Calculated properties

Y₂IrCuC (P4/mmm, #123) by DFT-r2SCAN => imaginary part of the interband dielectric function at 3 eV 11, imaginary part of the interband dielectric function at 5 eV 6.7
Ca3Pd2In3 (P-62m) by DFT-r2SCAN => imaginary part of the interband dielectric function at 0.5 eV 138, imaginary part of the interband dielectric function at 0.75 eV 60, imaginary part of the interband dielectric function at 1 eV 31, imaginary part of the interband dielectric function at 1.25 eV 22, imaginary part of the interband dielectric function at 1.5 eV 12, imaginary part of the interband dielectric function at 2 eV 12
ScAu₇Zn₅ (Imm2, #44) by DFT-r2SCAN => imaginary part of the interband dielectric function at 0.5 eV 145, imaginary part of the interband dielectric function at 0.75 eV 87, imaginary part of the interband dielectric function at 1 eV 53, imaginary part of the interband dielectric function at 1.25 eV 34, imaginary part of the interband dielectric function at 1.5 eV 27, imaginary part of the interband dielectric function at 2 eV 16
VCoRhGe (I4̄m2, #119) by DFT-r2SCAN => imaginary part of the interband dielectric function at 0.5 eV 60, imaginary part of the interband dielectric function at 0.75 eV 49, imaginary part of the interband dielectric function at 1 eV 35, imaginary part of the interband dielectric function at 1.25 eV 29, imaginary part of the interband dielectric function at 1.5 eV 26, imaginary part of the interband dielectric function at 2 eV 32
LaRuRh2B (P4/mmm) by DFT-r2SCAN => imaginary part of the interband dielectric function at 3 eV 16, imaginary part of the interband dielectric function at 5 eV 13
Ca5PdZn4 (P4/mmm) by DFT-r2SCAN => imaginary part of the interband dielectric function at 3 eV 6.1, imaginary part of the interband dielectric function at 5 eV 4.0
La₂Cu₃InGa₄ (P4̄m2, #115) by DFT-r2SCAN => imaginary part of the interband dielectric function at 0.5 eV 62, imaginary part of the interband dielectric function at 0.75 eV 31, imaginary part of the interband dielectric function at 1 eV 25, imaginary part of the interband dielectric function at 1.25 eV 21, imaginary part of the interband dielectric function at 1.5 eV 17, imaginary part of the interband dielectric function at 2 eV 17
Sc₂Ir₅B₄ (Fmmm, #69) by DFT-r2SCAN => imaginary part of the interband dielectric function at 3 eV 15, imaginary part of the interband dielectric function at 5 eV 9.6
MgPd5Au2 (Pbam) by DFT-r2SCAN => imaginary part of the interband dielectric function at 0.5 eV 77, imaginary part of the interband dielectric function at 0.75 eV 62, imaginary part of the interband dielectric function at 1 eV 39, imaginary part of the interband dielectric function at 1.25 eV 30, imaginary part of the interband dielectric function at 1.5 eV 23, imaginary part of the interband dielectric function at 2 eV 17
Au₂CuSi (Imm2, #44) by DFT-r2SCAN => imaginary part of the interband dielectric function at 3 eV 12, imaginary part of the interband dielectric function at 5 eV 5.8
Ni3Co3Se8 (R-3m) by DFT-r2SCAN => imaginary part of the interband dielectric function at 3 eV 11, imaginary part of the interband dielectric function at 5 eV 5.0
MgCuIn (P6̄2m, #189) by DFT-r2SCAN => imaginary part of the interband dielectric function at 3 eV 8.9, imaginary part of the interband dielectric function at 5 eV 3.3
In₂SnBi (Pmmn, #59) by r2SCAN+rVV10 => imaginary part of the interband dielectric function at 0.5 eV 124, imaginary part of the interband dielectric function at 0.75 eV 79, imaginary part of the interband dielectric function at 1 eV 63, imaginary part of the interband dielectric function at 1.25 eV 53, imaginary part of the interband dielectric function at 1.5 eV 46, imaginary part of the interband dielectric function at 2 eV 27
NbIrP (P6̄2m, #189) by DFT-r2SCAN => imaginary part of the interband dielectric function at 3 eV 19, imaginary part of the interband dielectric function at 5 eV 12
K₂AgCl₃F (Immm, #71) by r2SCAN+rVV10 => imaginary part of the interband dielectric function at 3 eV 0.84, imaginary part of the interband dielectric function at 5 eV 0.02
SrNi5Zn7 (Imm2) by DFT-r2SCAN => imaginary part of the interband dielectric function at 3 eV 14, imaginary part of the interband dielectric function at 5 eV 4.2
ZrRu₃B₂ (P6/mmm, #191) by DFT-r2SCAN => imaginary part of the interband dielectric function at 0.5 eV 34, imaginary part of the interband dielectric function at 0.75 eV 26, imaginary part of the interband dielectric function at 1 eV 28, imaginary part of the interband dielectric function at 1.25 eV 29, imaginary part of the interband dielectric function at 1.5 eV 28, imaginary part of the interband dielectric function at 2 eV 17
Ba₂CaPt₇B₂ (R3̄m, #166) by DFT-r2SCAN => imaginary part of the interband dielectric function at 0.5 eV 46, imaginary part of the interband dielectric function at 0.75 eV 39, imaginary part of the interband dielectric function at 1 eV 46, imaginary part of the interband dielectric function at 1.25 eV 38, imaginary part of the interband dielectric function at 1.5 eV 26, imaginary part of the interband dielectric function at 2 eV 15
LaRh₂Bi (R3̄m, #166) by DFT-r2SCAN => imaginary part of the interband dielectric function at 0.5 eV 25, imaginary part of the interband dielectric function at 0.75 eV 17, imaginary part of the interband dielectric function at 1 eV 11, imaginary part of the interband dielectric function at 1.25 eV 14, imaginary part of the interband dielectric function at 1.5 eV 15, imaginary part of the interband dielectric function at 2 eV 15
Zr₂TaZn₆ (P6/mmm, #191) by DFT-r2SCAN => imaginary part of the interband dielectric function at 3 eV 12, imaginary part of the interband dielectric function at 5 eV 13
Au₂SnAs (R3̄m, #166) by DFT-r2SCAN => imaginary part of the interband dielectric function at 0.5 eV 90, imaginary part of the interband dielectric function at 0.75 eV 61, imaginary part of the interband dielectric function at 1 eV 75, imaginary part of the interband dielectric function at 1.25 eV 52, imaginary part of the interband dielectric function at 1.5 eV 40, imaginary part of the interband dielectric function at 2 eV 22
HfTiAu4 (P4/mmm) by DFT-r2SCAN => imaginary part of the interband dielectric function at 0.5 eV 20, imaginary part of the interband dielectric function at 0.75 eV 30, imaginary part of the interband dielectric function at 1 eV 24, imaginary part of the interband dielectric function at 1.25 eV 19, imaginary part of the interband dielectric function at 1.5 eV 18, imaginary part of the interband dielectric function at 2 eV 20
Y₃Pd₇Au₂ (R3̄m, #166) by DFT-r2SCAN => imaginary part of the interband dielectric function at 3 eV 11, imaginary part of the interband dielectric function at 5 eV 6.3
TiCoRuGa (F4̄3m, #216) by DFT-r2SCAN => imaginary part of the interband dielectric function at 0.5 eV 16, imaginary part of the interband dielectric function at 0.75 eV 15, imaginary part of the interband dielectric function at 1 eV 27, imaginary part of the interband dielectric function at 1.25 eV 30, imaginary part of the interband dielectric function at 1.5 eV 30, imaginary part of the interband dielectric function at 2 eV 24